r²SCAN with independent particles and HSE06's gap, at long wavelengths gives GeS2 (Pbam) (gap: HSE06, wavelength: 589, thickness: 500) a n(0) (IPA) of 2.30 and a long-wavelength birefringence in the independent-particle approximation of 0.074. Experiment gives GeS2 (amorphous) a refractive index of 2.2 (at 589 nm).

r²SCAN+rVV10 with independent particles and HSE06's gap, at long wavelengths predicts that β-InCl (gap: HSE06, wavelength: 589, thickness: 500) has a n(0) (IPA) of 2.25 and a long-wavelength birefringence in the independent-particle approximation of 0.094.

r²SCAN with independent particles and HSE06's gap, at long wavelengths gives LiZnVO4 (R3) (gap: HSE06, wavelength: 589, thickness: 500) a n(0) (IPA) of 1.89 and a long-wavelength birefringence in the independent-particle approximation of 0.014.

r²SCAN+rVV10 with independent particles and HSE06's gap, at long wavelengths gives K3NaAu2As2 (P21/m) (gap: HSE06, wavelength: 1550, thickness: 500) a n(0) (IPA) of 2.83 and a long-wavelength birefringence in the independent-particle approximation of 0.796.

r²SCAN with independent particles and HSE06's gap, at long wavelengths gives LuMoO4(OH) (P21/c) (gap: HSE06, wavelength: 589, thickness: 500) a n(0) (IPA) of 2.04 and a long-wavelength birefringence in the independent-particle approximation of 0.061.

r²SCAN+rVV10 with independent particles and HSE06's gap, at long wavelengths predicts that PbBrCl3 (P-1) (gap: HSE06, wavelength: 589, thickness: 500) has a n(0) (IPA) of 2.15 and a long-wavelength birefringence in the independent-particle approximation of 0.656.